Simulation summary

BaSe3 [P21212] | r2SCAN+rVV10 shifted to the HSE06 gap | calculated optical absorption onset relative to E$_{g}$ 0.17 eV | direct-transition absorption onset at α = 10 × 10⁴ cm⁻¹ 1.73 eV | ideal PCE at 0.5 μm absorber thickness (direct transitions only) 28.0 %
6H-perovskite Ba$_{3}$O$_{9}$Ru$_{2}$Zn | r2SCAN shifted to the HSE06 gap | calculated optical absorption onset relative to E$_{g}$ 0.09 eV | direct-transition absorption onset at α = 10 × 10⁴ cm⁻¹ 2.96 eV | direct optical absorption coefficient α at λ = 589 nm 0.00 per μm | ideal PCE at 0.5 μm absorber thickness (direct transitions only) 6.8 %
trigonal Cl$_{6}$PdScTl [P312, #149] | r2SCAN+rVV10 shifted to the HSE06 gap | calculated optical absorption onset relative to E$_{g}$ 0.10 eV | direct-transition absorption onset at α = 10 × 10⁴ cm⁻¹ 3.31 eV | direct optical absorption coefficient α at λ = 589 nm 0.00 per μm | ideal PCE at 0.5 μm absorber thickness (direct transitions only) 8.4 %
monoclinic NbO$_{8}$P$_{2}$Pb [C2/m, #12] | r2SCAN shifted to the HSE06 gap | calculated optical absorption onset relative to E$_{g}$ 0.63 eV | direct-transition absorption onset at α = 10 × 10⁴ cm⁻¹ 3.40 eV | direct optical absorption coefficient α at λ = 589 nm 0.00 per μm | ideal PCE at 0.5 μm absorber thickness (direct transitions only) 5.1 %
hexagonal lead(II) oxide [P6$_{3}$mc, #186] | r2SCAN+rVV10 shifted to the HSE06 gap | calculated optical absorption onset relative to E$_{g}$ 0.58 eV | direct-transition absorption onset at α = 10 × 10⁴ cm⁻¹ 3.48 eV | direct optical absorption coefficient α at λ = 589 nm 0.00 per μm | ideal PCE at 0.5 μm absorber thickness (direct transitions only) 4.1 %
monoclinic Fe$_{2}$I$_{8}$Zr [C2/m, #12] | r2SCAN+U+rVV10 shifted to the HSE06 gap | calculated optical absorption onset relative to E$_{g}$ 0.12 eV | direct-transition absorption onset at α = 10 × 10⁴ cm⁻¹ 2.87 eV | direct optical absorption coefficient α at λ = 589 nm 0.00 per μm | ideal PCE at 0.5 μm absorber thickness (direct transitions only) 12.7 %
C3H6BiI2NS2 [C2/c] | r2SCAN shifted to the HSE06 gap + spin-orbit coupling | calculated optical absorption onset relative to E$_{g}$ 0.05 eV | direct-transition absorption onset at α = 10 × 10⁴ cm⁻¹ 2.65 eV | direct optical absorption coefficient α at λ = 589 nm 0.00 per μm | ideal PCE at 0.5 μm absorber thickness (direct transitions only) 9.6 %
monoclinic TbTe$_{6}$Tl$_{3}$Y$_{2}$ [C2/m, #12] | r2SCAN+rVV10 shifted to the HSE06 gap (remark: 4f levels left out) | calculated optical absorption onset relative to E$_{g}$ 1.38 eV | direct-transition absorption onset at α = 10 × 10⁴ cm⁻¹ 2.82 eV | direct optical absorption coefficient α at λ = 589 nm 0.097 per μm | ideal PCE at 0.5 μm absorber thickness (direct transitions only) 5.4 %
monoclinic Ca$_{12}$Co$_{7}$FeO$_{24}$ [P2, #3] | r2SCAN+U shifted to the HSE06 gap | calculated optical absorption onset relative to E$_{g}$ 0.18 eV | direct-transition absorption onset at α = 10 × 10⁴ cm⁻¹ 3.41 eV | direct optical absorption coefficient α at λ = 589 nm 0.00 per μm | ideal PCE at 0.5 μm absorber thickness (direct transitions only) 7.4 %
orthorhombic FeLiN [Pnma, #62] | r2SCAN shifted to the HSE06 gap | calculated optical absorption onset relative to E$_{g}$ 0.03 eV | direct-transition absorption onset at α = 10 × 10⁴ cm⁻¹ 1.04 eV | direct optical absorption coefficient α at λ = 589 nm 21 per μm | ideal PCE at 0.5 μm absorber thickness (direct transitions only) 26.1 %
HgBeS2 [Pmn21] | r2SCAN shifted to the HSE06 gap | calculated optical absorption onset relative to E$_{g}$ 0.23 eV | direct-transition absorption onset at α = 10 × 10⁴ cm⁻¹ 3.12 eV | direct optical absorption coefficient α at λ = 589 nm 0.58 per μm | ideal PCE at 0.5 μm absorber thickness (direct transitions only) 16.3 %
triclinic CdH$_{2}$O$_{6}$Pu [P1, #1] | r2SCAN shifted to the HSE06 gap | calculated optical absorption onset relative to E$_{g}$ 0.01 eV | direct-transition absorption onset at α = 10 × 10⁴ cm⁻¹ 3.52 eV | direct optical absorption coefficient α at λ = 589 nm 0.00 per μm | ideal PCE at 0.5 μm absorber thickness (direct transitions only) 10.6 %
monoclinic ScSe$_{3}$Y [C2, #5] | r2SCAN+rVV10 shifted to the HSE06 gap | calculated optical absorption onset relative to E$_{g}$ 0.94 eV | direct-transition absorption onset at α = 10 × 10⁴ cm⁻¹ 2.73 eV | direct optical absorption coefficient α at λ = 589 nm 0.00 per μm | ideal PCE at 0.5 μm absorber thickness (direct transitions only) 8.2 %
rhombohedral BaCaIP [R3m, #160] | r2SCAN+rVV10 shifted to the HSE06 gap | calculated optical absorption onset relative to E$_{g}$ 0.15 eV | direct-transition absorption onset at α = 10 × 10⁴ cm⁻¹ 2.63 eV | direct optical absorption coefficient α at λ = 589 nm 0.00 per μm | ideal PCE at 0.5 μm absorber thickness (direct transitions only) 15.5 %
monoclinic Cl$_{4}$CoF$_{2}$K$_{2}$ [C2/m, #12] | r2SCAN+U shifted to the HSE06 gap | calculated optical absorption onset relative to E$_{g}$ 0.19 eV | direct-transition absorption onset at α = 10 × 10⁴ cm⁻¹ 2.41 eV | direct optical absorption coefficient α at λ = 589 nm 1.7 per μm | ideal PCE at 0.5 μm absorber thickness (direct transitions only) 21.1 %
triclinic F$_{8}$Hg$_{2}$Zn [P-1, #2] | r2SCAN+rVV10 shifted to the HSE06 gap | calculated optical absorption onset relative to E$_{g}$ 0.22 eV | direct-transition absorption onset at α = 10 × 10⁴ cm⁻¹ 1.92 eV | ideal PCE at 0.5 μm absorber thickness (direct transitions only) 22.9 %
hexagonal AgAs$_{2}$Ba$_{2}$Cu [P-6m2, #187] | r2SCAN+rVV10 shifted to the HSE06 gap | calculated optical absorption onset relative to E$_{g}$ 0.33 eV | direct-transition absorption onset at α = 10 × 10⁴ cm⁻¹ 1.76 eV | direct optical absorption coefficient α at λ = 589 nm 17 per μm | ideal PCE at 0.5 μm absorber thickness (direct transitions only) 11.4 %
monoclinic KS$_{2}$V [C2/c, #15] | r2SCAN+rVV10 shifted to the HSE06 gap | calculated optical absorption onset relative to E$_{g}$ 0.01 eV | direct-transition absorption onset at α = 10 × 10⁴ cm⁻¹ 2.00 eV | ideal PCE at 0.5 μm absorber thickness (direct transitions only) 23.4 %
orthorhombic Pd$_{3}$Rb$_{2}$Se$_{4}$ [Fddd, #70] | r2SCAN+rVV10 shifted to the HSE06 gap | calculated optical absorption onset relative to E$_{g}$ 0.22 eV | direct-transition absorption onset at α = 10 × 10⁴ cm⁻¹ 2.18 eV | direct optical absorption coefficient α at λ = 589 nm 9.4 per μm | ideal PCE at 0.5 μm absorber thickness (direct transitions only) 22.6 %
Sr2YbRuO6 [P21/c] | r2SCAN shifted to the HSE06 gap | calculated optical absorption onset relative to E$_{g}$ 0.01 eV | direct-transition absorption onset at α = 10 × 10⁴ cm⁻¹ 3.38 eV | direct optical absorption coefficient α at λ = 589 nm 0.00 per μm | ideal PCE at 0.5 μm absorber thickness (direct transitions only) 7.8 %
rhombohedral PdPt$_{3}$S$_{8}$ [R-3m, #166] | r2SCAN+rVV10 shifted to the HSE06 gap | calculated optical absorption onset relative to E$_{g}$ 0.29 eV | direct-transition absorption onset at α = 10 × 10⁴ cm⁻¹ 1.82 eV | direct optical absorption coefficient α at λ = 589 nm 14 per μm | ideal PCE at 0.5 μm absorber thickness (direct transitions only) 22.6 %
monoclinic In$_{2}$Sn$_{2}$Te$_{5}$ [C2/m, #12] | r2SCAN+rVV10 shifted to the HSE06 gap | calculated optical absorption onset relative to E$_{g}$ 0.11 eV | direct-transition absorption onset at α = 10 × 10⁴ cm⁻¹ 0.84 eV | direct optical absorption coefficient α at λ = 589 nm 40 per μm | ideal PCE at 0.5 μm absorber thickness (direct transitions only) 6.1 %
BaCu2S2 [P-3m1] | r2SCAN shifted to the HSE06 gap | calculated optical absorption onset relative to E$_{g}$ 0.24 eV | direct-transition absorption onset at α = 10 × 10⁴ cm⁻¹ 2.63 eV | direct optical absorption coefficient α at λ = 589 nm 1.1 per μm | ideal PCE at 0.5 μm absorber thickness (direct transitions only) 18.6 %
trigonal ordered TlYTe$_{1.5}$S$_{0.5}$ [P3m1, #156] | r2SCAN+rVV10 shifted to the HSE06 gap | calculated optical absorption onset relative to E$_{g}$ 1.40 eV | direct-transition absorption onset at α = 10 × 10⁴ cm⁻¹ 2.89 eV | direct optical absorption coefficient α at λ = 589 nm 0.00 per μm | ideal PCE at 0.5 μm absorber thickness (direct transitions only) 4.0 %
orthorhombic MnO$_{8}$TaV$_{2}$ [Cmmm, #65] | r2SCAN+U shifted to the HSE06 gap | calculated optical absorption onset relative to E$_{g}$ 0.27 eV | direct-transition absorption onset at α = 10 × 10⁴ cm⁻¹ 2.55 eV | direct optical absorption coefficient α at λ = 589 nm 0.00 per μm | ideal PCE at 0.5 μm absorber thickness (direct transitions only) 14.9 %
orthorhombic O$_{7}$Pu$_{2}$Rb [Imma, #74] | r2SCAN shifted to the HSE06 gap | calculated optical absorption onset relative to E$_{g}$ 0.39 eV | direct-transition absorption onset at α = 10 × 10⁴ cm⁻¹ 2.89 eV | direct optical absorption coefficient α at λ = 589 nm 0.00 per μm | ideal PCE at 0.5 μm absorber thickness (direct transitions only) 10.6 %
monoclinic Fe$_{5}$O$_{7}$ [Cm, #8] | r2SCAN+U shifted to the HSE06 gap | calculated optical absorption onset relative to E$_{g}$ 0.66 eV | direct-transition absorption onset at α = 10 × 10⁴ cm⁻¹ 1.92 eV | ideal PCE at 0.5 μm absorber thickness (direct transitions only) 13.9 %
Ni2Al2Se5 [P-3m1] | r2SCAN+rVV10 shifted to the HSE06 gap | calculated optical absorption onset relative to E$_{g}$ 0.41 eV | direct-transition absorption onset at α = 10 × 10⁴ cm⁻¹ 2.49 eV | direct optical absorption coefficient α at λ = 589 nm 0.00 per μm | ideal PCE at 0.5 μm absorber thickness (direct transitions only) 14.8 %
GdY3S6 [P21/m] | r2SCAN shifted to the HSE06 gap | calculated optical absorption onset relative to E$_{g}$ 0.73 eV | direct-transition absorption onset at α = 10 × 10⁴ cm⁻¹ 3.53 eV | direct optical absorption coefficient α at λ = 589 nm 0.018 per μm | ideal PCE at 0.5 μm absorber thickness (direct transitions only) 8.7 %
tetragonal ordered Mg$_{0.25}$Zn$_{0.75}$Te [I-42m, #121] | r2SCAN+rVV10 shifted to the HSE06 gap | calculated optical absorption onset relative to E$_{g}$ 0.03 eV | direct-transition absorption onset at α = 10 × 10⁴ cm⁻¹ 3.47 eV | direct optical absorption coefficient α at λ = 589 nm 0.00 per μm | ideal PCE at 0.5 μm absorber thickness (direct transitions only) 12.1 %
monoclinic Ag$_{2}$IrO$_{6}$Sr$_{2}$ [C2/m, #12] | r2SCAN shifted to the HSE06 gap | calculated optical absorption onset relative to E$_{g}$ 0.38 eV | direct-transition absorption onset at α = 10 × 10⁴ cm⁻¹ 1.83 eV | direct optical absorption coefficient α at λ = 589 nm 6.7 per μm | ideal PCE at 0.5 μm absorber thickness (direct transitions only) 24.1 %
triclinic BiIn$_{2}$MnS$_{6}$ [P-1, #2] | r2SCAN shifted to the HSE06 gap | calculated optical absorption onset relative to E$_{g}$ 0.27 eV | direct-transition absorption onset at α = 10 × 10⁴ cm⁻¹ 2.36 eV | direct optical absorption coefficient α at λ = 589 nm 7.6 per μm | ideal PCE at 0.5 μm absorber thickness (direct transitions only) 20.4 %